Formula & Symmetry & Method & E(VB) − E(VB−1) in the spin channel of the valence-band maximum [eV] \\
\hline
Ga$_4$Cr$_2$O$_9$ & #165 & r2SCAN+U & 0.00 \\
Ba$_2$FeO$_3$Br & #129 & r2SCAN+U+rVV10 & 0.00 \\